Computed values

We ran DFT (r2SCAN) on Al2 In1 Mg8 [Imm2] and found that its width of the hyperbolic frequency range is 0.00 eV and its average interband dielectric loss factor ε″ over the 800–2500 nm band is 52. When Ba2Ag4ZnIn3 [P-4m2] is calculated with DFT (r2SCAN), the width of the hyperbolic frequency range is 0.00 eV and the average interband dielectric loss factor ε″ over the 800–2500 nm band is 36. We ran DFT (r2SCAN) on Ba1 Ga1 Zn2 [Amm2] and found that its width of the hyperbolic frequency range is 0.00 eV and its average interband dielectric loss factor ε″ over the 800–2500 nm band is 28. We ran DFT (r2SCAN) on Mg2Pt4Si3 [Cmce] and found that its width of the hyperbolic frequency range is 0.00 eV and its average interband dielectric loss factor ε″ over the 800–2500 nm band is 37. We ran DFT (r2SCAN) on Cu3 Ga4 Ir1 La2 [P$\bar{4}$m2] and found that its width of the hyperbolic frequency range is 0.00 eV and its average interband dielectric loss factor ε″ over the 800–2500 nm band is 43. We ran DFT (r2SCAN) on Co4 La1 [I4/mmm] and found that its width of the hyperbolic frequency range is 0.00 eV and its average interband dielectric loss factor ε″ over the 800–2500 nm band is 53. We ran DFT (r2SCAN) on Ca2MgPt2 [C2/c] and found that its width of the hyperbolic frequency range is 0.00 eV and its average interband dielectric loss factor ε″ over the 800–2500 nm band is 33. When Ca3InGa3 [C2/m] is calculated with DFT (r2SCAN), the width of the hyperbolic frequency range is 0.00 eV and the average interband dielectric loss factor ε″ over the 800–2500 nm band is 26. We ran DFT (r2SCAN) on Cu1 In4 La1 [Cmcm] and found that its width of the hyperbolic frequency range is 0.00 eV and its average interband dielectric loss factor ε″ over the 800–2500 nm band is 58. We ran DFT (r2SCAN) on La2 Rh3 Sn4 Zn1 [P$\bar{4}$m2] and found that its width of the hyperbolic frequency range is 0.00 eV and its average interband dielectric loss factor ε″ over the 800–2500 nm band is 30. We ran DFT (r2SCAN) on Al2 As1 Y5 [I4/mcm] and found that its width of the hyperbolic frequency range is 0.00 eV and its average interband dielectric loss factor ε″ over the 800–2500 nm band is 29. When Au3 Bi1 [Pmmn] is calculated with DFT (r2SCAN), the width of the hyperbolic frequency range is 0.00 eV and the average interband dielectric loss factor ε″ over the 800–2500 nm band is 46. When Cu1 La1 Ru1 [Imma] is calculated with DFT (r2SCAN), the width of the hyperbolic frequency range is 0.00 eV and the average interband dielectric loss factor ε″ over the 800–2500 nm band is 39. We ran DFT (r2SCAN) on Al3 Sr1 [P6$_{3}$/mmc] and found that its width of the hyperbolic frequency range is 0.00 eV and its average interband dielectric loss factor ε″ over the 800–2500 nm band is 61. When Al2 Cu2 Sc1 [I4/mmm] is calculated with DFT (r2SCAN), the width of the hyperbolic frequency range is 0.00 eV and the average interband dielectric loss factor ε″ over the 800–2500 nm band is 27. When Pd1 Sn1 [P6$_{3}$/mmc] is calculated with DFT (r2SCAN), the width of the hyperbolic frequency range is 0.07 eV and the average interband dielectric loss factor ε″ over the 800–2500 nm band is 20. When Mo1 Si1 V1 [P$\bar{6}$2m] is calculated with DFT (r2SCAN), the width of the hyperbolic frequency range is 0.00 eV and the average interband dielectric loss factor ε″ over the 800–2500 nm band is 55. When Bi4 Ca1 Mg2 Sr1 [I4mm] is calculated with r²SCAN+rVV10, the width of the hyperbolic frequency range is 1.25 eV and the average interband dielectric loss factor ε″ over the 800–2500 nm band is 4.2. We ran DFT (r2SCAN) on RbCd2F6 [P-31m] and found that its width of the hyperbolic frequency range is 0.35 eV and its average interband dielectric loss factor ε″ over the 800–2500 nm band is 2.2. When ScCu2Ge2 [P4/nmm] is calculated with DFT (r2SCAN), the width of the hyperbolic frequency range is 0.00 eV and the average interband dielectric loss factor ε″ over the 800–2500 nm band is 31. We ran DFT (r2SCAN) on Ba2MgAg6Zn [C2/m] and found that its width of the hyperbolic frequency range is 0.00 eV and its average interband dielectric loss factor ε″ over the 800–2500 nm band is 40. We ran DFT (r2SCAN) on Cd2 In1 Pd1 [P6$_{3}$/mmc] and found that its width of the hyperbolic frequency range is 0.14 eV and its average interband dielectric loss factor ε″ over the 800–2500 nm band is 16. When As2 Ca1 Rh4 [P4$_{2}$/mnm] is calculated with DFT (r2SCAN), the width of the hyperbolic frequency range is 0.00 eV and the average interband dielectric loss factor ε″ over the 800–2500 nm band is 36. When Ga1 Zr5 [Cmmm] is calculated with DFT (r2SCAN), the width of the hyperbolic frequency range is 0.00 eV and the average interband dielectric loss factor ε″ over the 800–2500 nm band is 53. When Ca3GaP [Pnma] is calculated with r²SCAN+rVV10, the width of the hyperbolic frequency range is 0.65 eV and the average interband dielectric loss factor ε″ over the 800–2500 nm band is 12. When Hf4AlC2Sb [P-6m2] is calculated with DFT (r2SCAN), the width of the hyperbolic frequency range is 0.00 eV and the average interband dielectric loss factor ε″ over the 800–2500 nm band is 37. We ran r²SCAN+rVV10 on Y8Ge3BiTe4 [R-3m] and found that its width of the hyperbolic frequency range is 0.00 eV and its average interband dielectric loss factor ε″ over the 800–2500 nm band is 4.5. We ran DFT (r2SCAN) on SrPt3Si [C2/m] and found that its width of the hyperbolic frequency range is 0.00 eV and its average interband dielectric loss factor ε″ over the 800–2500 nm band is 36. When Bi3 Hf1 Zr12 [Pmmm] is calculated with DFT (r2SCAN), the width of the hyperbolic frequency range is 0.00 eV and the average interband dielectric loss factor ε″ over the 800–2500 nm band is 49. We ran DFT (r2SCAN) on C2 In1 Sb1 Ti4 [P$\bar{6}$m2] and found that its width of the hyperbolic frequency range is 0.00 eV and its average interband dielectric loss factor ε″ over the 800–2500 nm band is 37. We ran DFT (r2SCAN) on Ca1 Ga6 Mg1 [Pmm2] and found that its width of the hyperbolic frequency range is 0.00 eV and its average interband dielectric loss factor ε″ over the 800–2500 nm band is 54. We ran DFT (r2SCAN) on Ba1 Ca2 Zn2 [Cmmm] and found that its width of the hyperbolic frequency range is 0.00 eV and its average interband dielectric loss factor ε″ over the 800–2500 nm band is 26.